First-principles data

amorphous Si56Ge24Na15B5 oxide / r2SCAN+rVV10 (remark: a learned potential made the glass) / mass density 2.677 g/cc / Young's modulus (Y) 55.748 GPa / mean cationic coordination number ⟨CN⟩ 4.220 / mean bond length 1.811 Å / energy of formation -2.551 eV per atom
melt-quenched amorphous Si₂₈.₃B₇.₅O₅₇.₂N₇.₁ / r2SCAN+rVV10 (remark: a learned potential made the glass) / mass density 2.224 g/cc / Young's modulus (Y) 67.2 GPa / mean cationic coordination number ⟨CN⟩ 3.77 / mean bond length 1.596 Å / energy of formation -2.63 eV per atom
hexagonal Hf₃Al₃C₅(0001) deposited on β-W(110) / r2SCAN+rVV10 / interfacial work of separation 3.72 J m⁻² / shortest film–substrate distance 2.32 Å / V_CPD -1.89 eV
monoclinic AsSe₂ (space group #12), P = 8 GPa / PET-MAD-S 1.6+D3(BJ) (machine-learned potential) / atomic volume 20.0 A^3/atom
Ba4Mn3ZrO12 (space group R-3m) / HSE06 hybrid DFT / max abs(m) in Mn atomic spheres 2.60 Bohr magnetons
tetragonal intermetallic IrAuIn₄ (space group #123) / r2SCAN meta-GGA / mean atoms-in-molecules (AIM) charge on Ir -1.37 e / mean atoms-in-molecules (AIM) charge on Au -1.13 e / mean atoms-in-molecules (AIM) charge on In 0.62 e
hexagonal intermetallic KBaBi (space group #194) / r2SCAN+rVV10 / atomic volume 40.0 A^3/atom
Lu2Nb2O7 (space group Fd-3m) / r2SCAN meta-GGA / R at λ = 450 nm 15 % / R at λ = 550 nm 16 % / R at λ = 633 nm 18 % / R at λ = 650 nm 18 %
triclinic CaYbC₂Br (space group #2) / r2SCAN meta-GGA / DOS(E_F) 0.47 per eV per atom
monoclinic niobium tungsten nickel germanide NbW₃Ni₄Ge₄ (space group #6), (001) biaxial strain, ε = +1.5% / SevenNet-l3i5 (machine-learned potential) / atomic volume 14.1 A^3/atom
orthorhombic InI(001) deposited on hexagonal MoTe₂(0001) / r2SCAN+rVV10 / interfacial work of separation 0.303 J m⁻² / shortest film–substrate distance 3.72 Å / interface dipole potential step ΔV 0.105 eV
tetragonal intermetallic Ti₄CoNi (space group #123) / r2SCAN meta-GGA / normalized volume derivative of the magnetic moment, (V/M)(dM/dV) 2.38 / bulk modulus B 146 GPa
hexagonal nickel iridium antimonide NiIrSb(101̄1) surface (space group #194), non-spin-polarized / r2SCAN meta-GGA (remark: perhaps lowered by a distortion) / E_surf 0.55 J m⁻²
ScHf2Ru3 (space group P4/mmm) / r2SCAN meta-GGA / real part of the dielectric constant at a wavelength of 633 nm 3.7 / imaginary part of the dielectric function at 633 nm 23
hexagonal intermetallic SmMgGa (space group #189), p-type conduction / HSE06 hybrid DFT / thermoelectric power at room temperature and a carrier density of 1e+18 cm⁻³ -18 μV K⁻¹ / thermoelectric power at room temperature and a carrier density of 1e+19 cm⁻³ -18 μV K⁻¹ / thermoelectric power at room temperature and a carrier density of 1e+20 cm⁻³ -17 μV K⁻¹ / thermoelectric power at room temperature and a carrier density of 1e+21 cm⁻³ 16 μV K⁻¹
tetragonal Sc₂Mg₂CuAuZn₂ (space group #115) / r2SCAN meta-GGA / σ_abs/V for a small spherical nanoparticle in water at λ = 400–700 nm 23 μm²/μm³ / σ_abs/V for a small spherical nanoparticle in water at λ = 700–1350 nm 5.1 μm²/μm³
tetragonal copper nickel silicide Cu₂NiSi (space group #123) / r2SCAN meta-GGA / plasma frequency 7.09 eV / rms electron group velocity at E_F 7.11 ×10⁵ m/s / resistivity–mean free path product (ρλ) 7.12 ×10⁻¹⁶ Ω m² / minimum unscreened plasma frequency 6.37 eV / Drude plasma energy (maximum over directions) 7.43 eV / figure of merit ρλ along the optimal transport axis 6.85 ×10⁻¹⁶ Ω m²
YGaO3 (space group P63/mmc), electrons / r2SCAN+SOC / thermoelectric power at 600 K and a carrier density of 1e+18 cm⁻³ -456 μV K⁻¹ / thermoelectric power at 600 K and a carrier density of 1e+19 cm⁻³ -262 μV K⁻¹ / thermoelectric power at 600 K and a carrier density of 1e+20 cm⁻³ -104 μV K⁻¹
trigonal aluminum tungsten oxide Al₂WO₆ (space group #162) / DFT (PBEsol) / static ε_r 22.6
rhombohedral intermetallic Hf₄MnIr₂ (space group #166) / r2SCAN meta-GGA / nearest-neighbour Hf–Ir distance 2.76 Å / nearest-neighbour Hf–Mn distance 2.76 Å
Hf2ZrNiPd3As4 (space group Pm) / HSE06+SOC / σ/τ in the direction of maximum conductivity at zero doping and T = 300 K 34 ×10¹⁸ per Ω m s / σ/τ in the direction of maximum conductivity at zero doping and T = 600 K 38 ×10¹⁸ per Ω m s / σ/τ in the direction of maximum conductivity at zero doping and T = 900 K 44 ×10¹⁸ per Ω m s / relaxation-time-normalized conductivity at room temperature (undoped, second-highest principal value) 17 ×10¹⁸ per Ω m s / relaxation-time-normalized conductivity at 600 K (undoped, second-highest principal value) 19 ×10¹⁸ per Ω m s / relaxation-time-normalized conductivity at 900 K (undoped, second-highest principal value) 21 ×10¹⁸ per Ω m s
hexagonal Mo₃NH₂ (space group #187) / r2SCAN meta-GGA / atomic volume 9.1 A^3/atom
β-silicon nitride, Oᵢ–P_Si / r2SCAN meta-GGA (remark: the host may rearrange around P_Si–O_i(-3)) / (-/3-) thermodynamic transition level above the valence band edge 4.25 eV
ZrNiCu (space group Cmcm) / r2SCAN meta-GGA / avg. Bader vol. (Zr) 14.1 Å^3 / avg. Bader vol. (Ni) 16.0 Å^3 / avg. Bader vol. (Cu) 14.1 Å^3